formula; space group; method; DOS at E_F [per eV per atom]
Y₅AgGa₄ intermetallic; P4/mmm, #123; r2SCAN; 0.52
barium gold phosphide (Ba₆Au₃P); P2₁/c, #14; r2SCAN; 0.64
Sc₆AsTe₃Se₂; C2/m, #12; r2SCAN; 0.49
ruthenium tantalum sulfide (RuTa₃S₈); Imm2, #44; r2SCAN+rVV10; 0.28
La₂CePt₃Sn₃ intermetallic; Amm2, #38; r2SCAN; 0.27
LaPt3Sn; P4mm; r2SCAN; 0.38
Y₃Ag₂Al₇ intermetallic; R-3m, #166; r2SCAN; 0.35
uranium iridium silicide (UIrSi₃); I4mm, #107; r2SCAN; 0.36